We ran r2SCAN shifted to the HSE06 gap on N6 Pa3 Si1 (Cmc2₁, #36) and found that its calculated absorption onset energy minus bandgap is 0.01 eV, its direct optical absorption onset E_onset at 10 μm⁻¹ is 0.84 eV, its optical absorption coefficient for vertical transitions at a wavelength of 589 nm is 4.4 per μm and its maximum theoretical PV efficiency for a 0.5-micrometer-thick absorber (direct absorption only) is 24.8 %.

We ran r2SCAN shifted to the HSE06 gap with spin–orbit coupling on At4 Pb1 Sn1 (P2/m, #10) and found that its long-wavelength limit of the optical refractive index n∞ is 3.23, its high-frequency relative permittivity is 10.4, its real part of the complex refractive index at 589 nm is 3.82, its double refraction at long wavelengths is 0.296, its double refraction for 589 nm light is 0.206 and its direct optical absorption onset E_onset at 1 μm⁻¹ is 0.97 eV.